DFT results

| compound | space group | method | result |
|---|---|---|---|
| Y3BS2 | Fddd, no. 70 | r²SCAN | occupation n_4d per Y atom 1.9; occupation n_2p per B atom 2.7; centroid of the occupied B 2p PDOS (EF = 0) -0.63 eV; occupation n_3p per S atom 4.7; centroid of the occupied S 3p PDOS (EF = 0) -4.22 eV |
| InAgPtPd | F-43m, no. 216 | r²SCAN | occupation n_4d per Pd atom 9.4; centroid of the occupied Pd 4d PDOS (EF = 0) -2.77 eV; occupation n_5d per Pt atom 9.2; centroid of the occupied Pt 5d PDOS (EF = 0) -2.98 eV; occupation n_4d per Ag atom 9.8; centroid of the occupied Ag 4d PDOS (EF = 0) -4.71 eV |
| Ba3In2Sb4 | C2/m | r2SCAN+rVV10 | occupation n_5p per Ba atom 6.0; centroid of the occupied Ba 5p PDOS (EF = 0) -13.88 eV; occupation n_5s per In atom 1.2; centroid of the occupied In 5s PDOS (EF = 0) -6.10 eV; occupation n_5p per In atom 1.9; occupation n_5s per Sb atom 1.7 |
| IrFeMnGe | Pmn21, no. 31 | r²SCAN | occupation n_3d per Mn atom 5.7; centroid of the occupied Mn 3d PDOS (EF = 0) -2.86 eV; occupation n_3d per Fe atom 6.9; centroid of the occupied Fe 3d PDOS (EF = 0) -2.31 eV; occupation n_5d per Ir atom 8.2; centroid of the occupied Ir 5d PDOS (EF = 0) -3.68 eV |
| AlCuPdHf | P-6m2, no. 187 | r²SCAN | occupation n_5d per Hf atom 3.0; centroid of the occupied Hf 5d PDOS (EF = 0) -2.55 eV; occupation n_4d per Pd atom 9.2; centroid of the occupied Pd 4d PDOS (EF = 0) -4.04 eV; occupation n_3d per Cu atom 9.6; centroid of the occupied Cu 3d PDOS (EF = 0) -3.64 eV |
| BiMg2CaAs | P3m1, no. 156 | r2SCAN+rVV10 | occupation n_4p per As atom 5.0; VBM-referenced center of mass of the occupied As 4p partial DOS -2.55 eV |
| Ag6SbO6 | P-31c, no. 163 | r²SCAN | occupation n_4d per Ag atom 9.7; centroid of the occupied Ag 4d PDOS (EF = 0) -3.22 eV; occupation n_5s per Sb atom 0.7; centroid of the occupied Sb 5s PDOS (EF = 0) -8.96 eV; occupation n_5p per Sb atom 1.1; centroid of the occupied Sb 5p PDOS (EF = 0) -5.61 eV |
| Al11Ni6La5 | Cmmm, no. 65 | r²SCAN | occupation n_5d per La atom 2.4; centroid of the occupied La 5d PDOS (EF = 0) -2.64 eV; occupation n_4f per La atom 0.2; centroid of the occupied La 4f PDOS (EF = 0) -1.76 eV; occupation n_3d per Ni atom 8.9; centroid of the occupied Ni 3d PDOS (EF = 0) -2.24 eV |
| Sc4Rh2PdZn | R-3m | r²SCAN | occupation n_3d per Zn atom 9.9; centroid of the occupied Zn 3d PDOS (EF = 0) -7.52 eV |
| SrLaFeO4 | I4mm | r2SCAN+U | occupation n_5d per La atom 1.2; VBM-referenced center of mass of the occupied La 5d partial DOS -2.75 eV; occupation n_4f per La atom 0.2; VBM-referenced center of mass of the occupied La 4f partial DOS -2.00 eV; occupation n_3d per Fe atom 5.7; VBM-referenced center of mass of the occupied Fe 3d partial DOS -5.52 eV |
| Cu2Se3 | Fdd2 | r²SCAN | occupation n_3d per Cu atom 9.6; centroid of the occupied Cu 3d PDOS (EF = 0) -3.08 eV; occupation n_4p per Se atom 4.5; centroid of the occupied Se 4p PDOS (EF = 0) -3.64 eV |
| La3N2Br3 | Cmcm, no. 63 | r2SCAN+rVV10 | occupation n_4p per Br atom 5.3; VBM-referenced center of mass of the occupied Br 4p partial DOS -3.50 eV |
| Ca5YMg6 | Immm | r²SCAN | occupation n_4d per Y atom 2.8; centroid of the occupied Y 4d PDOS (EF = 0) -0.94 eV |
| InZn2Ba6 | Immm, no. 71 | r²SCAN | occupation n_5p per In atom 3.5; centroid of the occupied In 5p PDOS (EF = 0) -0.75 eV |
| RhYLaGe | Amm2, no. 38 | r²SCAN | occupation n_4d per Rh atom 8.3; centroid of the occupied Rh 4d PDOS (EF = 0) -2.67 eV; occupation n_4s per Ge atom 1.3; centroid of the occupied Ge 4s PDOS (EF = 0) -8.68 eV; occupation n_4p per Ge atom 3.1; centroid of the occupied Ge 4p PDOS (EF = 0) -2.45 eV |
| InGaF4 | Cmcm | r²SCAN | occupation n_5s per In atom 1.8; VBM-referenced center of mass of the occupied In 5s partial DOS -1.42 eV; occupation n_5p per In atom 0.4; VBM-referenced center of mass of the occupied In 5p partial DOS -4.07 eV; occupation n_4s per Ga atom 0.4; VBM-referenced center of mass of the occupied Ga 4s partial DOS -8.20 eV |
| Ir5W3 | Cmmm, no. 65 | r²SCAN | occupation n_5d per W atom 4.9; centroid of the occupied W 5d PDOS (EF = 0) -3.65 eV; occupation n_5d per Ir atom 7.8; centroid of the occupied Ir 5d PDOS (EF = 0) -3.98 eV |
| V6NiPd | Pm-3 | r²SCAN | occupation n_3d per V atom 4.0; centroid of the occupied V 3d PDOS (EF = 0) -1.74 eV; occupation n_3d per Ni atom 8.7; centroid of the occupied Ni 3d PDOS (EF = 0) -2.58 eV; occupation n_4d per Pd atom 9.1; centroid of the occupied Pd 4d PDOS (EF = 0) -4.72 eV |
| GaAu3Ba2Ge4 | P-4m2, no. 115 | r²SCAN | occupation n_5p per Ba atom 6.0; centroid of the occupied Ba 5p PDOS (EF = 0) -13.50 eV; occupation n_5d per Au atom 9.6; centroid of the occupied Au 5d PDOS (EF = 0) -4.99 eV; occupation n_4s per Ga atom 1.3; centroid of the occupied Ga 4s PDOS (EF = 0) -6.16 eV |
| SrNa2Cl4 | Cmcm, no. 63 | r2SCAN+rVV10 | occupation n_3p per Cl atom 5.8; VBM-referenced center of mass of the occupied Cl 3p partial DOS -1.14 eV |
| V4Bi6CaO20 | P-1, no. 2 | r²SCAN | occupation n_6s per Bi atom 1.7; VBM-referenced center of mass of the occupied Bi 6s partial DOS -7.90 eV; occupation n_6p per Bi atom 1.3; VBM-referenced center of mass of the occupied Bi 6p partial DOS -3.55 eV; occupation n_3d per V atom 3.0; VBM-referenced center of mass of the occupied V 3d partial DOS -3.37 eV |
| PbCa3Br8 | P63mc, no. 186 | r2SCAN+rVV10 | occupation n_6s per Pb atom 2.0; VBM-referenced center of mass of the occupied Pb 6s partial DOS -6.16 eV; occupation n_6p per Pb atom 1.4; occupation n_4p per Br atom 5.6; VBM-referenced center of mass of the occupied Br 4p partial DOS -1.51 eV |
| Y2ScSb2 | P4/mbm | r2SCAN+rVV10 | occupation n_5p per Sb atom 3.8; centroid of the occupied Sb 5p PDOS (EF = 0) -3.18 eV |
| FeSc4Cl5 | P42/nnm | r²SCAN | occupation n_3d per Fe atom 6.9; VBM-referenced center of mass of the occupied Fe 3d partial DOS -1.28 eV; occupation n_3d per Sc atom 1.8; VBM-referenced center of mass of the occupied Sc 3d partial DOS -2.05 eV; occupation n_3p per Cl atom 5.5; VBM-referenced center of mass of the occupied Cl 3p partial DOS -5.81 eV |